| Compound | Symmetry | Method | Band-edge frequency ratio f_upper/f_lower of the first phononic bandgap calculated with r2SCAN (1 if no gap exists) | r2SCAN ZPE [meV atom⁻¹] | r²SCAN-calculated S_vib at 298 K [J/(mol K)] |
|---|---|---|---|---|---|
| Zn2(NH2)F3 | Cm | r2SCAN+rVV10, harmonic | 1.03 | 119.8 | 168.8 |
| B2 Be2 Nb1 | No. 139 | r2SCAN, harmonic | 1.52 | 90.1 | 57.0 |
| Ba3Lu2Hf3O12 | R3 | r2SCAN, harmonic | 1.02 | 53.8 | 490 |
| FrIF | I4/mmm | r2SCAN+rVV10, harmonic | 1.31 | 17.6 | 151.5 |